Computed values

With r2SCAN+rVV10, we obtain for Rb₃Mn₂P₂Cl (I4mm, No. 107) a magnetization M of 0.00 μ_B/atom.
Calculations on Na₂BeB₂O₅ (C2, No. 5) with r²SCAN yield a formation energy from the elements of -2.46 eV atom⁻¹.